| Formula | Space group | Functional | Result |
|---|---|---|---|
| elemental rhodium (Rh) | P6₃/mmc | AM05 | unit cell volume (4 atoms) 54.12 Å³ |
| LaPd3S4 | Pm-3n | r²SCAN | unit cell volume 309.9 Å³; number of atoms in the cell 16; volume per atom 19.37 Å³ |
| Y₄AuAsSe₂ | P1̄ | PET-OMAD-S (machine-learned potential) | unit cell volume 379.4 Å³; number of formula units Z 2 |
| Li₂CaY₃S₆ | C2/m | HSE | unit cell volume (Z = 2) 500.8 Å³ |
| Hf₂CSi | P6₃/mmc | mBEEF | cell volume 120.7 Å³; number of atoms in the cell 8 |
| Ir₉HgAl₈ | P4/nmm | r²SCAN | unit-cell volume 500.4 Å³; number of atoms in the cell 36 |
| Ag₂SiTe₃ | Cc | r²SCAN | volume of the conventional unit cell (24 atoms) 728.0 Å³ |
| PbVCSn | P3m1 | GGA-PBEsol | volume of the conventional unit cell (4 atoms) 82.54 Å³ |
| Pt₈Ga | I4/mmm | r²SCAN | unit cell volume (18 atoms) 272.2 Å³ |
| CuAgZn₃ | Pnma | r²SCAN | volume of the conventional unit cell 280.6 Å³; number of formula units Z 4 |
| VFe₂ | I4/mmm | MACE-MPA-0 (machine-learned potential) | unit-cell volume (Z = 2) 72.73 Å³ |
| K₃NbO₂SeS | Cm | r²SCAN | volume of the conventional unit cell (16 atoms) 451.8 Å³; volume per atom 28.24 Å³ |
| demicheleite-(Cl) (bismuth thiochloride) | Pnma | LDA | unit cell volume (Z = 4) 291.4 Å³ |
| Cs₂AuInCl₆ | Pmn2₁ | GGA-PBE | volume of the conventional unit cell (Z = 2) 670.6 Å³; volume per atom 33.53 Å³ |
| A15 Nb3Pt | Pm-3n | PET-OMAD-S (machine-learned potential) | unit cell volume 135.2 Å³; number of atoms in the cell 8 |
| CaCuAuP | P4/nmm | r²SCAN | unit cell volume (Z = 2) 149.9 Å³; volume per atom 18.74 Å³ |